Simulation summary

triclinic C₁₂H₂₆N₈O₁₀Pt (P1̄) | r2SCAN+rVV10 | energy above the ground-state hull 275 meV/atom | atomisation energy per atom 4.36 eV atom⁻¹ | theoretical density 2.10 g/cm^3 | heat of formation with spin-orbit effects included -0.387 eV atom⁻¹
monoclinic sodium tin bromide Na₂Sn₃Br₈ (C2/m) | r2SCAN+rVV10 | energy above the ground-state hull 52 meV/atom | atomisation energy per atom 2.96 eV atom⁻¹ | theoretical density 4.09 g/cm^3 | heat of formation with spin-orbit effects included -1.069 eV atom⁻¹